W2N3 [Cm] by r²SCAN => L* (CIELAB colour) 71, a* (CIELAB colour) -1, color parameter b* 0.00, C*_ab 1
tetragonal BiU2N2 (bismuth uranium nitride) [I4/mmm, No. 139] by r²SCAN => L* (CIELAB colour) 73, a* (CIELAB colour) -4, color parameter b* 2, C*_ab 4
tetragonal CaCu6Ge2 (calcium copper germanide) [P4/mmm, No. 123] by r²SCAN => L* (CIELAB colour) 81, a* (CIELAB colour) 2, color parameter b* 3, C*_ab 4
rhombohedral Sr-Ni-Rh-Cu compound SrNiRhCu [R3m, No. 160] by r²SCAN => L* (CIELAB colour) 80, a* (CIELAB colour) -2, color parameter b* 4, C*_ab 4
orthorhombic Pd-In-Bi compound PdInBi [Cmcm, No. 63] by r²SCAN+rVV10 => L* (CIELAB colour) 84, a* (CIELAB colour) -1, color parameter b* 2, C*_ab 2
monoclinic Mg-Ir-Ga compound Mg3IrGa3 [C2/m, No. 12] by r²SCAN => L* (CIELAB colour) 82, a* (CIELAB colour) 3, color parameter b* 2, C*_ab 3
cubic La2Rh3Sb2 (lanthanum rhodium antimonide) [I213, No. 199] by r²SCAN => L* (CIELAB colour) 72, a* (CIELAB colour) 2, color parameter b* 4, C*_ab 5
hexagonal Ba-Mg-Ga compound Ba2Mg6Ga3 [P-62m, No. 189] by r²SCAN => L* (CIELAB colour) 76, a* (CIELAB colour) 7, color parameter b* -6, C*_ab 9
orthorhombic Ni-Cu-Al compound Ni2Cu3Al [Cmmm, No. 65] by r²SCAN => L* (CIELAB colour) 81, a* (CIELAB colour) 2, color parameter b* 0.00, C*_ab 2
tetragonal Ba-Pd-Al compound BaPd2Al2 [I4/mmm, No. 139] by r²SCAN => L* (CIELAB colour) 88, a* (CIELAB colour) -3, color parameter b* 11, C*_ab 12
EuPtH6 [R-3m] by r²SCAN => L* (CIELAB colour) 46, a* (CIELAB colour) -3, color parameter b* -3, C*_ab 4
Y2HfCo [Pnma] by r²SCAN => L* (CIELAB colour) 77, a* (CIELAB colour) 1, color parameter b* 0.00, C*_ab 1
tetragonal TeSe [I4/m, No. 87] by r²SCAN+rVV10 => L* (CIELAB colour) 81, a* (CIELAB colour) 1, color parameter b* -3, C*_ab 3
tetragonal LaSb (lanthanum antimonide) [P4/mmm, No. 123] by r²SCAN+rVV10 => L* (CIELAB colour) 75, a* (CIELAB colour) 4, color parameter b* -1, C*_ab 4
hexagonal BaAgAs (barium silver arsenide) [P-6m2, No. 187] by r²SCAN+rVV10 => L* (CIELAB colour) 75, a* (CIELAB colour) -9, color parameter b* 12, C*_ab 15
tetragonal Ta-Ni-Pt-Cu compound TaNiPtCu [I-4m2, No. 119] by r²SCAN => L* (CIELAB colour) 79, a* (CIELAB colour) -1, color parameter b* 3, C*_ab 4